| crystal | symmetry | theory | result |
|---|---|---|---|
| tetragonal HfH₂ | - | LAK | cell volume V (Z = 2) 52.79 Å³ |
| rock-salt GeS | Fm-3m | DFT (PBE) | volume of the unit cell (8 atoms) 159.5 Å³ |